Simulation summary

Formula & Method & Remark & Conduction offset (film less substrate) [eV] & expt. \\
\hline
F-43m CdSe(110) on F-43m ZnTe(110) & r2SCAN+rVV10 with HSE06 band edges & - & -1.46 & the interface of ZnTe with CdSe (zincblende): conduction band offset 1.22 eV (in size, film, type II alignment, x-ray photoelectron spectroscopy) \\
F$\bar{4}$3m ZnTe(110)/F$\bar{4}$3m GaSb(110) & r2SCAN+rVV10 & this method missed its lab check & 0.64 & the interface of GaSb with ZnTe: conduction band offset 1.25 eV (ZnTe's edge is the higher, (110) face, crystalline ZnTe on GaSb(110), photoemission) \\
I$\bar{4}$2d CuInSe$_2$(110)/F$\bar{4}$3m AlAs(110) & r2SCAN+rVV10 with dielectric-dependent hybrid r2SCAN band edges & this method missed its lab check & -1.14 & - \\
F-43m InAs(110) on F-43m InP(110) & r2SCAN+rVV10 with HSE06 band edges & this method missed its lab check & -0.64 & the interface of InP with InAs: conduction band offset 0.5 eV (InP's edge is the higher) \\